Simulation summary

r2SCAN meta-GGA predicts that Np$_{2}$S$_{6}$TiTl$_{3}$ (space group C2/m) has a hole eff. mass (4° from bc-plane normal) of 1.3 m0, a hole eff. mass (b direction) of 2.7 m0 and a hole effective mass at 4 degrees from the crystallographic c direction of 4.6 m0. r2SCAN meta-GGA gives CsCuK$_{2}$O$_{2}$ (space group I4/mmm) an in-plane (ab) hole effective mass of 5.6 m0 and a hole effective mass along c of 9.4 m0. r2SCAN+rVV10 predicts that CeAg2HgCl8 (space group P2/m) has a hole eff. mass (b direction) of 1.1 m0, a m$_{h}$* at 14° from [101] of 7.9 m0 and a m$_{h}$* at 12° from [10$\bar{1}$] of 18 m0. r2SCAN+rVV10 predicts that C4H6AgN3O5 (space group Pnma) has a hole effective mass along c of 5.3 m0 and a hole effective mass along a of 7.2 m0. r2SCAN meta-GGA predicts that KLi2SrH5 (space group P4/mmm) has an in-plane (ab) hole effective mass of 0.38 m0 and a hole effective mass along c of 3.5 m0. r2SCAN+rVV10 predicts that CaBr$_{2}$·H$_{2}$O (space group Pnma) has a hole effective mass along a of 1.0 m0, a hole eff. mass (b direction) of 3.0 m0 and a hole effective mass along c of 5.6 m0. r2SCAN+U predicts that CoLaO$_{6}$Tc (space group P312) has an in-plane (ab) hole effective mass of 9.8 m0 and a hole effective mass along c of 15 m0. r2SCAN meta-GGA predicts that O$_{9}$Sc$_{4}$Sr$_{3}$ (space group R3) has an in-plane (ab) hole effective mass of 4.9 m0 and a hole effective mass along c of 12 m0. r2SCAN+rVV10 predicts that F$_{4}$O$_{2}$Tl$_{2}$U (space group C2/m) has a m$_{h}$* at 4° from [101] of 1.2 m0, a hole effective mass at 26 degrees from the crystallographic c direction of 2.3 m0 and a hole eff. mass (b direction) of 3.3 m0. r2SCAN meta-GGA predicts that GeP$_{4}$Rb$_{2}$Zn$_{3}$ (space group C222) has a hole effective mass along c of 0.41 m0, a hole effective mass along a of 0.44 m0 and a hole eff. mass (b direction) of 12 m0. r2SCAN meta-GGA gives Cl$_{8}$Li$_{5}$Sc (space group Cmmm) a hole effective mass along a of 2.8 m0, a hole eff. mass (b direction) of 2.9 m0 and a hole effective mass along c of 6.0 m0. r2SCAN meta-GGA predicts that BaZrGe3O9 (space group P-6c2) has an in-plane (ab) hole effective mass of 13 m0 and a hole effective mass along c of 1.8 m0.